DFT results

FrGaS2 in C2/c; PET-MAD-S 1.6 (machine-learned potential); cell volume V (16 atoms): 530.8 Å³; volume per atom: 33.17 Å³
SnSTe in P-3m1; optB88-vdW; volume of the unit cell (6 atoms): 177.4 Å³
NaNbSe2 in P63/mmc, no. 194; optB86b-vdW; cell volume (Z = 2): 162.5 Å³
CCdScY2 in P4/mmm, no. 123; r2SCAN+SOC; conventional cell volume: 111.1 Å³; number of atoms in the cell: 5
ordered Cd0.8Hg0.2S in I-4, no. 82; DFT (PBEsol); unit cell volume: 496.5 Å³; number of atoms in the cell: 20
Sc3Mn2Pd in P4/mmm; r2SCAN meta-GGA; cell volume V (6 atoms): 112.4 Å³
Hf4NbSe5Te5 in P3m1, no. 156; r2SCAN+rVV10; conventional cell volume: 409.7 Å³; number of atoms in the cell: 15
CsY3Zr5N9 in P3m1; r2SCAN+rVV10; unit cell volume: 250.2 Å³; number of atoms in the cell: 18